First-principles data

Co1 O7 Si2 Sr2 in P4_2/mnm, #136 was studied in r²SCAN+U, where its theoretical density equals 4.00 g/cm^3 and its ΔE vs. competing phases equals 12 meV atom⁻¹.
Rh5 Sn4 Zr4 in P-43m, #215 was studied in DFT (r2SCAN), where its theoretical density equals 8.73 g/cm^3, its cohesive energy (E_coh) equals 5.67 eV/atom and its DOS(EF) equals 0.81 per eV per atom.